Calculations on Hg3(AsO4)2 (space group P21/c) with DFT-r2SCAN yield a convex hull distance ΔE_hull of 0.0 meV per atom, an atomisation energy per atom of 3.24 eV/atom, a crystallographic density D_x of 7.58 g cm⁻³ and an energy of formation including the spin-orbit interaction of -0.939 eV/atom. In the lab, it shows a formation enthalpy of -1271 kJ/mol (298 K).

With r²SCAN+U, we obtain for Ba3CeFe2O8 (space group P-3m1) a convex hull distance ΔE_hull of 67 meV per atom and a crystallographic density D_x of 5.54 g cm⁻³.

Calculations on Se4Tl2UY (space group P2/m) with r²SCAN+rVV10 yield a convex hull distance ΔE_hull of 12 meV per atom, an atomisation energy per atom of 4.63 eV/atom, a crystallographic density D_x of 7.45 g cm⁻³ and an energy of formation including the spin-orbit interaction of -1.345 eV/atom.

Calculations on K2Ba(NO2)4 (space group C2/m) with DFT-r2SCAN yield a convex hull distance ΔE_hull of 69 meV per atom, an atomisation energy per atom of 4.12 eV/atom and a crystallographic density D_x of 2.92 g cm⁻³.

With r²SCAN+U+rVV10, we obtain for Br6CsInMn2 (space group C2/c) a convex hull distance ΔE_hull of 90 meV per atom and a crystallographic density D_x of 4.02 g cm⁻³.

Calculations on CsCmTe4 (space group P4/nbm) with r²SCAN+rVV10 yield a convex hull distance ΔE_hull of 0.0 meV per atom, an atomisation energy per atom of 3.58 eV/atom, a crystallographic density D_x of 6.57 g cm⁻³, a total magnetic moment of 0.00 μB per formula unit and an energy of formation including the spin-orbit interaction of -1.073 eV/atom.

Calculations on Th4CmO10 (space group I4/mmm) with DFT-r2SCAN yield a convex hull distance ΔE_hull of 12 meV per atom, an atomisation energy per atom of 7.68 eV/atom, a crystallographic density D_x of 10.29 g cm⁻³, a total magnetic moment of 0.00 μB per formula unit and an energy of formation including the spin-orbit interaction of -3.957 eV/atom.

Calculations on KSbO3 (space group Pn-3) with DFT-r2SCAN yield a convex hull distance ΔE_hull of 0.0 meV per atom, an atomisation energy per atom of 4.17 eV/atom, a crystallographic density D_x of 4.68 g cm⁻³ and an energy of formation including the spin-orbit interaction of -1.778 eV/atom.